Computed values

ordered ZnTe0.5Se0.5 in No. 8, N_Te, 2a site (0.43, 0, 0.8), most favorable growth conditions for the defect | r2SCAN+rVV10 with HSE06 band edges | formation energy with the Fermi level at midgap 1.59 eV
laurionite-type lead hydroxyiodide, S_O, in equilibrium with the competing phases the host would decompose into | r2SCAN with HSE06 band edges | formation energy with the Fermi level at midgap 1.44 eV
GaAlN2 in Pmc21, O on N's site, site 2b at 0.5 0.34 0.87, in the growth that favours it most | r2SCAN with HSE06 band edges (remark: further charges may be stable) | formation energy with the Fermi level at midgap 0.32 eV
monoclinic copper germanium sulfide, Cu_i, growth conditions giving the lowest defect formation energy | r2SCAN with HSE06 band edges (remark: further charges may be stable) | formation energy with the Fermi level at midgap 1.62 eV